Calculated properties

DFT (PBEsol) gives hexagonal ScAs (P6₃/mmc) (lattice parameters set to ScSb values) an elastic stiffness coefficient c13 of 5.29 GPa, an elastic stiffness coefficient c33 of 116.8 GPa, an elastic stiffness coefficient c44 of 32.95 GPa, a νH of 0.124, a polycrystalline longitudinal sound velocity of 4.576 km s⁻¹ and a polycrystalline shear wave velocity of 2.997 km s⁻¹.

DFT (PBEsol) gives rhombohedral BiNa₂LiBr₆ (R3) an elastic stiffness coefficient c13 of 5.02 GPa, an elastic stiffness coefficient c33 of 15.62 GPa, an elastic stiffness coefficient c44 of 4.55 GPa, a νH of 0.260, a polycrystalline longitudinal sound velocity of 2.218 km s⁻¹ and a polycrystalline shear wave velocity of 1.262 km s⁻¹.

DFT (PBEsol) predicts that tetragonal MgBaSbH (P4/nmm) has an elastic stiffness coefficient c13 of 25.38 GPa, an elastic stiffness coefficient c33 of 33.27 GPa, an elastic stiffness coefficient c44 of 33.09 GPa, a νH of 0.217, a polycrystalline longitudinal sound velocity of 3.713 km s⁻¹ and a polycrystalline shear wave velocity of 2.233 km s⁻¹.

DFT-LDA predicts that rhombohedral Pb₂SeBr₂ (R-3m) has an elastic stiffness coefficient c13 of 18.50 GPa, an elastic stiffness coefficient c33 of 31.00 GPa, an elastic stiffness coefficient c44 of 13.17 GPa and a νH of 0.292.

DFT (PBEsol) predicts that rhombohedral AlGa₂InO₆ (R-3) has an elastic stiffness coefficient c13 of 79.92 GPa, an elastic stiffness coefficient c33 of 264.6 GPa, an elastic stiffness coefficient c44 of 66.21 GPa, a νH of 0.278, a polycrystalline longitudinal sound velocity of 7.106 km s⁻¹ and a polycrystalline shear wave velocity of 3.941 km s⁻¹.

DFT (PBEsol) gives hexagonal PdAu (P-6m2) an elastic stiffness coefficient c13 of 136.9 GPa, an elastic stiffness coefficient c33 of 290.5 GPa, an elastic stiffness coefficient c44 of 36.64 GPa, a νH of 0.380, a polycrystalline longitudinal sound velocity of 4.002 km s⁻¹ and a polycrystalline shear wave velocity of 1.763 km s⁻¹.

DFT-LDA predicts that Ga2TeS (P63mc) has an elastic stiffness coefficient c13 of 12.63 GPa, an elastic stiffness coefficient c33 of 37.54 GPa, an elastic stiffness coefficient c44 of 9.44 GPa and a νH of 0.256.

Experiment gives Eu (Im-3m) a Poisson's ratio of 0.152 (298 K) and a longitudinal speed of sound of 1.931 km/s (293 K). Experiment gives Eu (bcc, Im-3m) an ordered moment of 5.9 μB (for Eu, helicoidal structure). HSE12s predicts that Eu (P63/mmc) has an elastic stiffness coefficient c13 of 1.95 GPa, an elastic stiffness coefficient c33 of 29.20 GPa, an elastic stiffness coefficient c44 of 3.99 GPa, a largest single-site spin moment (m_max) of 7.300 μ_B, a νH of 0.294 and a polycrystalline longitudinal sound velocity of 1.975 km s⁻¹.

DFT (PBEsol) predicts that tetragonal Ru₂MoW (I4/mmm) has an elastic stiffness coefficient c13 of 255.4 GPa, an elastic stiffness coefficient c33 of 453.5 GPa, an elastic stiffness coefficient c44 of 166.2 GPa, a directionally averaged bare plasma frequency of 8.690 eV, a Drude ħω_p (ab-plane component) of 8.974 eV and a free-carrier plasma energy in the c direction of 8.091 eV.

PBEsol+D3(BJ)+SOC gives rhombohedral Al₃InP₂Sb₂ (R3m) an elastic stiffness coefficient c13 of 38.18 GPa, an elastic stiffness coefficient c33 of 127.2 GPa, an elastic stiffness coefficient c44 of 27.11 GPa, a νH of 0.293, an empirically estimated Vickers hardness of 4.848 GPa and a polycrystalline longitudinal sound velocity of 5.140 km s⁻¹.

DFT (r2SCAN) gives trigonal AlNaTe₂ (P-3m1) an elastic stiffness coefficient c13 of 16.76 GPa, an elastic stiffness coefficient c33 of 61.91 GPa, an elastic stiffness coefficient c44 of 17.86 GPa, a νH of 0.260, a polycrystalline longitudinal sound velocity of 3.826 km s⁻¹ and a polycrystalline shear wave velocity of 2.180 km s⁻¹.

DFT (PBEsol) predicts that TiCu3 (P4/mmm) has an elastic stiffness coefficient c13 of 140.3 GPa, an elastic stiffness coefficient c33 of 160.8 GPa, an elastic stiffness coefficient c44 of 69.64 GPa, a Γ-point frequency of the computational cell's topmost phonon branch of 238.8 1/cm, a largest single-site spin moment (m_max) of 0.474 μ_B and a νH of 0.393.

DFT (r2SCAN) predicts that rhombohedral Zr₃PtS₆Se₂ (R-3m) has an elastic stiffness coefficient c13 of 22.76 GPa, an elastic stiffness coefficient c33 of 82.21 GPa, an elastic stiffness coefficient c44 of 20.83 GPa, a νH of 0.258, a polycrystalline longitudinal sound velocity of 3.977 km s⁻¹ and a polycrystalline shear wave velocity of 2.273 km s⁻¹.

DFT (PBEsol) predicts that trigonal Al₂Ga₄As₃P₃ (P3m1) has an elastic stiffness coefficient c13 of 34.75 GPa, an elastic stiffness coefficient c33 of 169.3 GPa, an elastic stiffness coefficient c44 of 36.14 GPa, a νH of 0.256, an empirically estimated Vickers hardness of 6.795 GPa and a polycrystalline longitudinal sound velocity of 5.713 km s⁻¹.

DFT (PBEsol) gives FeRh5Pt4 (P4/mmm) (remark: not the ground state) an elastic stiffness coefficient c13 of 208.0 GPa, an elastic stiffness coefficient c33 of 393.3 GPa, an elastic stiffness coefficient c44 of 150.8 GPa, a largest single-site spin moment (m_max) of 2.423 μ_B, a νH of 0.299 and a polycrystalline longitudinal sound velocity of 5.221 km s⁻¹.

optB88-vdW gives trigonal RhCdTlCl₆ (P312) an elastic stiffness coefficient c13 of 17.60 GPa, an elastic stiffness coefficient c33 of 19.50 GPa, an elastic stiffness coefficient c44 of 10.34 GPa, a νH of 0.353, a polycrystalline longitudinal sound velocity of 2.822 km s⁻¹ and a polycrystalline shear wave velocity of 1.345 km s⁻¹.

DFT (r2SCAN) gives PbSbAsO6 (P312) an elastic stiffness coefficient c13 of 65.61 GPa, an elastic stiffness coefficient c33 of 130.6 GPa, an elastic stiffness coefficient c44 of 43.42 GPa, a νH of 0.304, a polycrystalline longitudinal sound velocity of 5.326 km s⁻¹ and a polycrystalline shear wave velocity of 2.825 km s⁻¹.